| compound | symmetry | system | theory | result |
|---|---|---|---|---|
| Ba2CoZnO2S2 | P3m1 | +3.6% biaxial strain in the (0001) plane | HSEsol | largest local spin magnetic moment μ_spin 2.596 μ_B |
| KMnIrAs2 | I-4m2 | - | r2SCAN | cell volume per atom 21 Å³/atom |